First-principles data

## CoPtCu [Imm2]
LDA results
remark: another spin order may be lower
magnetic moment: 2.02 μB/formula unit

## Ca₃NbO₅ [P2₁, no. 4]
r²SCAN results
total magnetic moment: 0.00 μB per formula unit

## MgZn₇O₈ [P3m1, no. 156]
HSE results
net moment per formula unit: 0.00 μB

## Y₂Zr₃Ta₂C₆ [R3̄m, no. 166]
r²SCAN results
net magnetic moment per f.u.: 0.00 μB

## beta-zirconium chloronitride
r²SCAN+D4 results
total magnetic moment: 0.00 μB per formula unit

## W₅Mo₄Re₃Si₂₄ [C2/m, no. 12]
r²SCAN results
net magnetic moment: 0.00 μB/formula unit

## Hg₂CrAl₃O₈ [R3̄m, no. 166]
GGA-PBEsol results
remark: another spin order may be lower
net magnetic moment: 3.00 μB per formula unit

## KB₅O₆(OH)₄ [Aea2, no. 41]
r²SCAN+rVV10 results
magnetic moment: 0.00 μB/formula unit